* LuFe2O4 in Pm: r²SCAN+U and HSE06 strongest IR peak position 242 cm-1, intensity of the strongest infrared line 1014 km/mol, IR intensity summed over all modes 6631 km/mol, largest ωLO among the polar modes 725 cm-1
* Bi2O5Te in Aem2: r²SCAN+rVV10 and r²SCAN strongest IR peak position 521 cm-1, intensity of the strongest infrared line 922 km/mol, IR intensity summed over all modes 7469 km/mol, largest ωLO among the polar modes 767 cm-1
* Al5La3O12 garnet: r2SCAN strongest IR peak position 411 cm-1, intensity of the strongest infrared line 3178 km/mol, IR intensity summed over all modes 16025 km/mol, largest ωLO among the polar modes 798 cm-1
* cryolite-type trisodium hexafluorochromate: r²SCAN+U and HSE06 strongest IR peak position 516 cm-1, intensity of the strongest infrared line 410 km/mol, IR intensity summed over all modes 2009 km/mol, largest ωLO among the polar modes 621 cm-1